DFT results

GaN: GaN with 1 In, 2 N and 1 Si added, and 2 Ga removed, in charge state +1, structure d4c79b; r²SCAN; energy relative to the initial configuration -2.69 eV
Si: the Si(001) surface with 1 B, 1 P and 1 H added, and 1 Si removed, structure a29150; PBEsol; energy relative to the initial configuration 0.12 eV
HfO2: monoclinic HfO2 with 1 N and 1 Si added, and 1 O removed, in charge state +2, structure 9fcd82; PBEsol; energy relative to the initial configuration -1.30 eV
Al2O3: α-Al2O3 with 1 Al, 1 F and 2 N added, and 3 O removed, in charge state +2, structure 069a96; r²SCAN; energy relative to the initial configuration -2.84 eV
single-layer MoS<sub>2</sub> after addition of 2 C and 2 H and removal of 2 S (structure 298352); PBEsol; energy relative to the initial configuration -0.12 eV
SiC: 4H-SiC with 1 O added, and 2 C and 1 Si removed, in charge state +2, structure e5e927; PBEsol; energy relative to the initial configuration -2.62 eV